First-principles data

According to PBEsol, Ti₈Ge in I4/mmm has a cell volume of 290.5 Å³ and a number of formula units Z of 2.